Simulation summary

Mo2Zr3HfSi4 (#8); PET-OMat-S (machine-learned potential); unit-cell volume: 682.6 Å³; number of atoms in the cell: 40; volume per atom: 17.07 Å³
BiIn2YSeS3 (#6); PBEsol; volume of the conventional unit cell: 205.9 Å³; number of formula units Z: 1
SnGa5La3O14 (#150); PBEsol; volume of the unit cell (23 atoms): 303.6 Å³
Ti2Zr3S10 (#12); rVV10; unit cell volume: 652.8 Å³; number of formula units Z: 2
Ti2Ge3 (#71); r2SCAN; unit cell volume (Z = 2): 164.7 Å³
ZrAl2S5 (#63); r2SCAN+rVV10; unit cell volume (32 atoms): 777.0 Å³
Sn2LaKTe6 (#123); PET-OMAD-S (machine-learned potential); volume of the unit cell: 366.4 Å³; number of atoms in the cell: 10
NaGeB6 (#74); r2SCAN; conventional cell volume (64 atoms): 618.9 Å³
PdPtZr2 (#38); vdW-DF2; cell volume (8 atoms): 165.5 Å³
Bi3YO6 (#206); r2SCAN; unit cell volume (80 atoms): 1321 Å³
Cr2Ti2C3 (#166); r2SCAN; volume of the conventional unit cell (hexagonal axes): 214.6 Å³; number of formula units Z: 3
SnPb2Se2Te (#139); LDA; unit cell volume (12 atoms): 338.7 Å³; volume per atom: 28.22 Å³